Computed values

At the r2SCAN meta-GGA level, a (011)-oriented Ag2BaS4Sn surface in I222, #23 (half a layer of Ba termination above S) shows a displacement of surface barium atoms away from the middle of the slab of -0.54 angstrom.